Computed values

Calculations on C36H26Br2N2O8 in P-1 with r2SCAN+rVV10 yield a cell volume of 740.0 Å³ and a number of formula units Z of 1.
Calculations on GdMnSi in P4/nmm with r2SCAN+rVV10 yield a unit cell volume (Z = 2) of 117.3 Å³.
With r2SCANh, we obtain for KLaSSe in R3m a conventional cell volume (hexagonal axes) of 368.5 Å³ and a number of atoms in the cell of 12.
Calculations on AgAlBr3H in P1 with r2SCAN yield a conventional cell volume (6 atoms) of 176.2 Å³ and a volume per atom of 29.37 Å³.
With r2SCAN, we obtain for Ta4ZnC2P in P-6m2 a volume of the unit cell (8 atoms) of 111.0 Å³.
With r2SCAN, we obtain for MgSi2SrZn in P42/mmc a cell volume V of 207.4 Å³ and a number of atoms in the cell of 10.
With GFN1-xTB (tight binding), we obtain for Al2Ga3InP6 in Cm a unit cell volume of 541.1 Å³ and a number of formula units Z of 2.
Calculations on Co2CuTa3 in P-3m1 with r2SCAN+rVV10 yield a unit cell volume of 84.45 Å³, a number of formula units Z of 1 and a volume per atom of 14.08 Å³.
With MACE-MPA-0 (machine-learned potential), we obtain for AuCuSn2 in P-6m2 a unit cell volume of 172.8 Å³ and a number of atoms in the cell of 8.
Calculations on tetrarooseveltite (bismuth orthoarsenate) with PBEsol yield a unit cell volume of 304.0 Å³ and a number of formula units Z of 4.
Calculations on Li2In2GeSe6 in Cc with LDA yield a volume of the conventional unit cell of 1070 Å³ and a number of formula units Z of 4.
With PBEsol, we obtain for CoPdSn4 in P4/mmm a unit-cell volume (6 atoms) of 123.6 Å³.
Calculations on HfSiTa in Pnma with PBE yield a cell volume V of 212.8 Å³ and a number of formula units Z of 4.
Calculations on AgAlSc2 in F-43m with PBE yield a volume of the conventional unit cell (16 atoms) of 317.9 Å³ and a volume per atom of 19.87 Å³.
With PBEsol, we obtain for CoNi4Pd3 in I4/mmm a unit cell volume of 193.7 Å³, a number of formula units Z of 2 and a volume per atom of 12.10 Å³.
With r2SCAN, we obtain for Ba4Cu3Zn in Pmm2 (remark: doubtful: it relaxed to a cell whose proportions differ from the given one's by over 8%) a unit cell volume of 283.7 Å³ and a number of atoms in the cell of 8.